Calculated properties

Ba₃SnO (Imma, orthorhombic) by r²SCAN+rVV10 → lightness (L*) 69, CIELAB a* -1, b* 7, chroma (C*ab) 7
Ca3Mg (Pm-3m) by PBEsol → lowest zone-centre optic mode frequency (negative when imaginary) 122.0 1/cm
Cs₃Fe₂F₉ (P6₃/mmc, hexagonal) by r²SCAN+U and HSE06 → static dielectric constant 6.8
cubic FeCo(110) on top of tetragonal AgLaOS(001) by r²SCAN+rVV10 → minimum atom–atom distance between film and substrate 2.62 Å, interfacial dipole shift 0.994 eV